1. lithium aluminum iodide (No. 82): r²SCAN+rVV10 elastic constant (C16) -0.7 GPa